Formula; Space group; Theory; Energy above the convex hull [meV per atom]; Cohesive energy per atom [eV atom⁻¹]; Density [g cm⁻³]
Rb4Mo5O15(SeO3)2·2H2O; C2; r2SCAN; 1; 4.74; 3.82